Calculated properties

PtSi3P2 (P1) was studied in DFT-r2SCAN, where its maximum polar-mode LO frequency ω_LO equals 525 1/cm.

Within r2SCAN and r2SCAN+rVV10, cubic perovskite cesium cadmium tribromide is found to have a maximum polar-mode LO frequency ω_LO of 192 1/cm.

barium silicofluoride (BaSiF6) (R-3m) was studied in DFT-r2SCAN (remark: has imaginary modes), where its maximum polar-mode LO frequency ω_LO equals 823 1/cm.

Within r2SCAN and r2SCAN+rVV10, K3BAs2 (C2/c) is found to have a maximum polar-mode LO frequency ω_LO of 1029 1/cm.

Mg(H2PO4)2·2H2O (P21/c) was studied in r2SCAN and r2SCAN+rVV10, where its maximum polar-mode LO frequency ω_LO equals 3430 1/cm.

Within DFT-r2SCAN, LuSF (R-3m) is found to have a maximum polar-mode LO frequency ω_LO of 355 1/cm.

NiGa2O4 (Imma) was studied in r2SCAN+U and HSE06, where its maximum polar-mode LO frequency ω_LO equals 728 1/cm.

RbCrCl3 (P-1) was studied in r2SCAN+U+rVV10 and HSE06, where its maximum polar-mode LO frequency ω_LO equals 341 1/cm.

K2CoSe2 (Ibam) was studied in r2SCAN+rVV10 and HSE06, where its maximum polar-mode LO frequency ω_LO equals 252 1/cm.

GaBF4 (Pnma) was studied in DFT-r2SCAN, where its maximum polar-mode LO frequency ω_LO equals 1153 1/cm.

Within DFT-r2SCAN, CdBeSe2 (Pna21) is found to have a maximum polar-mode LO frequency ω_LO of 517 1/cm.

Within r2SCAN and r2SCAN+rVV10, HfSnSe3 (Pnma) is found to have a maximum polar-mode LO frequency ω_LO of 223 1/cm.

YWB4 (Pbam) was studied in DFT-r2SCAN, where its maximum polar-mode LO frequency ω_LO equals 837 1/cm.

Within DFT-r2SCAN, ZnHfN2 (I-42d) is found to have a maximum polar-mode LO frequency ω_LO of 749 1/cm.

HfTaVO6 (P42nm) was studied in r2SCAN+U and HSE06, where its maximum polar-mode LO frequency ω_LO equals 812 1/cm.

Mg6Se5S (C2/m) was studied in DFT-r2SCAN, where its maximum polar-mode LO frequency ω_LO equals 333 1/cm.

Within r2SCAN and r2SCAN+rVV10, RbPrTe4 (P4/nbm) is found to have a maximum polar-mode LO frequency ω_LO of 172 1/cm.

Within DFT-r2SCAN, Ba3Sc2MoO9 (P-3m1) is found to have a maximum polar-mode LO frequency ω_LO of 775 1/cm.

Within DFT-r2SCAN, Ag2HgGeS4 (I-42m) is found to have a maximum polar-mode LO frequency ω_LO of 385 1/cm.

Within DFT-r2SCAN, silver tetrachloropalladate(II) (Ag2PdCl4) (Cmce) is found to have a maximum polar-mode LO frequency ω_LO of 325 1/cm.

ordered Mg0.2Zn0.8Se (P3m1) was studied in DFT-r2SCAN, where its maximum polar-mode LO frequency ω_LO equals 341 1/cm.

Within r2SCAN and r2SCAN+rVV10, (C4H10N2)(C6H6O2) (P-1) is found to have a maximum polar-mode LO frequency ω_LO of 3445 1/cm.

BaPtV2O8 (C2/m) was studied in DFT-r2SCAN, where its maximum polar-mode LO frequency ω_LO equals 958 1/cm.

Within r2SCAN and PBEsol+U, CrTiVSe4 (Cm) is found to have a maximum polar-mode LO frequency ω_LO of 310 1/cm.